| Crystal | Space group | System | Method | Remark | Heat of formation [eV/atom] | expt. |
|---|---|---|---|---|---|---|
| TbPdBi | F-43m | - | r2SCAN+rVV10 | - | -1.08 | - |
| cubic ordered Nb3Te0.5S0.5 | F4132 | 2 + 2 superlattice | r2SCAN+SOC | - | -0.21 | - |
| monoclinic Ti6TaMoGe4 (titanium tantalum molybdenum germanide) | C2/m | - | LAK | doubtful: it includes the strain energy of another functional's geometry | -0.43 | - |
| cubic plutonium sesquicarbide | I-43d | - | r²SCAN | - | -0.28 | formation enthalpy = -149.4 kJ/mol (298 K) |
| rhombohedral Ti2CoIr3 intermetallic | R-3m | - | r²SCAN | - | -0.44 | - |
| monoclinic TiMo6Te6 (titanium molybdenum telluride) | C2/m | - | r2SCAN+rVV10 | - | -0.33 | - |
| La3Cu3In | Cmcm | - | r²SCAN | - | -0.29 | - |
| PdBi | P63/mmc | - | r²SCAN | - | -0.30 | - |